When Ti5VBe2B10 (space group Amm2, no. 38) is calculated with r2SCAN, the unit cell volume (36 atoms) is 313.2 Å³ and the volume per atom is 8.700 Å³.

We ran LDA on Ta3C2Si (space group P-3m1, no. 164) and found that its unit cell volume (6 atoms) is 76.06 Å³ and its volume per atom is 12.68 Å³.

When LiGaO2 (space group I-42d, no. 122) is calculated with PBEsol, the cell volume V is 172.0 Å³ and the number of atoms in the cell is 16.

We ran PBEsol on hexagonal ZrP and found that its cell volume V is 145.0 Å³, its number of atoms in the cell is 8 and its volume per atom is 18.12 Å³.

When LaTeCl (space group P4/nmm) is calculated with r2SCAN, the unit cell volume is 172.6 Å³ and the number of formula units Z is 2.

We ran LDA on HfNbS2Te2 (space group P3m1, no. 156) and found that its unit cell volume (6 atoms) is 138.6 Å³.

When HgVCl3 (space group P-1, no. 2) is calculated with r²SCAN+U+rVV10, the conventional cell volume (Z = 2) is 261.9 Å³ and the volume per atom is 26.19 Å³.

When Pt4Pd (space group R-3m) is calculated with OFR2, the unit cell volume (hexagonal axes) is 225.1 Å³ and the number of formula units Z is 3.

We ran RPBE on LaNiC2 (space group Amm2, no. 38) and found that its unit cell volume is 114.7 Å³ and its number of formula units Z is 2.

We ran HSE06 on ZnAl3TiN5 (space group P3m1, no. 156) and found that its unit cell volume is 104.5 Å³ and its number of atoms in the cell is 10.

When CuAgGe4P6 (space group Cm, no. 8) is calculated with MACE-MPA-0 (machine-learned potential), the unit cell volume is 481.2 Å³ and the number of formula units Z is 2.

When Na2PtPb3 (space group Cmcm, no. 63) is calculated with r2SCAN, the unit cell volume (24 atoms) is 664.6 Å³.

When SrC2N2Se2 (space group C2/c, no. 15) is calculated with PBEsol, the unit cell volume is 563.7 Å³ and the number of formula units Z is 4.

We ran Stillinger-Weber (force field) on HgZnSSe (space group P222_1, no. 17) and found that its volume of the conventional unit cell is 191.0 Å³ and its number of formula units Z is 2.

We ran PBEsol on KPbTa2O6 (space group Fm-3m) and found that its unit cell volume is 517.7 Å³, its number of atoms in the cell is 40 and its volume per atom is 12.94 Å³.

When LaAl2Pb2 (space group P-3m1, no. 164) is calculated with TPSS, the cell volume is 142.6 Å³ and the number of formula units Z is 1.